Computed values

At the MACE-MPA-0 (machine-learned potential) level, RbS₄I (space group F4̄3m) shows a conventional cell volume (Z = 4) of 1147 Å³ and a volume per atom of 47.81 Å³.
According to r2SCAN, Ta9W (space group P21/m) has a unit cell volume (Z = 2) of 356.2 Å³.
According to PBEsol, Ba₃Dy₂P₄S₁₆ (space group Pbcn) has a volume of the conventional unit cell of 2411 Å³ and a number of formula units Z of 4.
At the AM05 level, SrSe₂ (space group C2/c) shows a cell volume V (Z = 4) of 344.2 Å³.
According to r²SCAN+D3(BJ)-ATM, HfTaSe₂Te₂ (space group C2/m) has a volume of the conventional unit cell of 633.4 Å³ and a number of formula units Z of 4.
According to r2SCAN, Tb2Ag2Zn15 (space group R-3m) has a unit cell volume (hexagonal axes, Z = 3) of 902.9 Å³.
At the r2SCAN level, CaPdO₂ (space group C2/m) shows a volume of the conventional unit cell of 105.0 Å³ and a number of atoms in the cell of 8.
At the PBE level, ScO₂ (space group P4₂/mnm) shows a unit cell volume (Z = 2) of 77.88 Å³.
At the LDA level, SiGe (space group P63mc) shows a conventional cell volume of 252.9 Å³ and a number of atoms in the cell of 12.
According to PBEsol, Ru₃Cu₂Co₂ (space group C2/m) has a cell volume V of 169.2 Å³ and a number of formula units Z of 2.
At the PBE level, KPa₂As₃ (space group P3̄m1) shows a unit cell volume (Z = 1) of 167.9 Å³.
At the PBEsol level, Ni₃Cu₅ (space group P4mm) shows a volume of the unit cell (Z = 1) of 87.75 Å³.